- Cs3EuCu4(SO4)8 (P1): r2SCAN+U volume of the conventional unit cell (Z = 1) 692.2 Å³
- PbAl2HfO6 (lead aluminum hafnium oxide) (P4/mmm): DFT (r2SCAN) unit-cell volume 101.3 Å³, number of atoms in the cell 10, volume per atom 10.13 Å³